Simulation summary

According to r2SCAN+U shifted to the HSE06 gap, LiCrSnF6 (P312) has a long-wavelength limit of the optical refractive index n∞ of 1.67, an electronic part of the relative permittivity (εel) of 2.79, a real refractive index (589 nm) of 1.70, a long-wavelength birefringence of 0.012, a Δn(589 nm) of 0.013 and an Abbe's number of 30.
According to r²SCAN, Cu3Ti2 (I4/mmm, no. 139) has a shear modulus μ of 55.7 GPa, a modulus of elasticity of 149 GPa, a Poisson's ratio of 0.33, a ρ_calc of 6.97 g/cm^3, a bulk modulus (K) of 147 GPa and an elastic anisotropy (universal index) of 2.1.
At the r²SCAN level, Ge at the Cu position (Ge_Cu) in chalcopyrite CuBS2 (1/8 substitution) shows a length of lattice vector a of 5.107 Å, a cell length c of 8.881 Å, an average bond length at the dopant site (4 nearest neighbors) of 2.479 Å and a relative change in mean atomic volume of 2.954 %.
At the r²SCAN level, Pt3Ba2 (P-3m1, no. 164) shows a shear modulus μ of 13 GPa and a modulus of elasticity of 34 GPa.
According to r²SCAN, Zn4AgPt (C2/m, no. 12) (remark: metallic, and in good metals electrons carry most of the heat) has a Pugh's ratio B/G of 3.50, a longitudinal speed of sound of 4.01 km s⁻¹, a transverse speed of sound of 1.83 km s⁻¹, an average speed of sound of 2.06 km s⁻¹, a θ_Debye of 251 K and a minimum lattice contribution to the thermal conductivity of 0.72 W/(m K).
At the r2SCAN+rVV10 with HSE06 band edges level, Hf5Ge3(10-10) on a Ca2SnO4(010) substrate (remark: this method failed a lab check: a barrier's change between two metals on one substrate) shows an electron injection barrier of 0.254 eV and a hole injection barrier of 4.22 eV.
According to r²SCAN, Ni3FeSi2 (Pmc2_1, no. 26) has a shear modulus μ of 71 GPa and a modulus of elasticity of 190 GPa.
According to GGA-PBEsol, ZnIr2Fe (P4/mmm, no. 123) (+3% (001) biaxial strain, out-of-plane dimension fixed) (remark: doubtful) has an E_MCA (positive: easy axis, negative: easy plane) of -0.248 meV/atom and a MAE per unit volume (positive for easy-axis anisotropy) of -2.853 MJ/m³.
At the r2SCAN+rVV10 level, Zn3Hg2Te5 (Cmc2_1, no. 36) shows a computed E_gap of 0.9 eV.
According to HSE06 with spin–orbit coupling, ZnSe0.75Te0.25/MgS on GaAs(001) has a CBO (MgS − ZnSe0.75Te0.25) of 0.481 eV, a VBO (ZnSe0.75Te0.25 − MgS) of 2.12 eV, a computed band gap of ZnSe0.75Te0.25 of 1.93 eV and a computed band gap of MgS of 4.53 eV.
At the r2SCAN+rVV10 level, BiAlCdTe (R3m, no. 160) (at 300 kelvin) shows a median heat-carrier MFP of 89 nm, a median velocity of the phonons responsible for heat conduction of 1.6 km s⁻¹ and a median phonon scattering time for heat-carrying modes of 55 ps.
At the r2SCAN+rVV10 level, GdCsSiS4 (P2_12_12_1, no. 19) shows a square root of the a-axis mean-square displacement of Si at 298 K of 0.100 Å, an rms displacement of Si along the b axis at 298 K of 0.098 Å, an rms displacement of Si along c at 298 K of 0.108 Å, a square root of the a-axis mean-square displacement of S at 298 K of 0.114 Å, an rms displacement of S along the b axis at 298 K of 0.113 Å and an rms displacement of S along c at 298 K of 0.115 Å.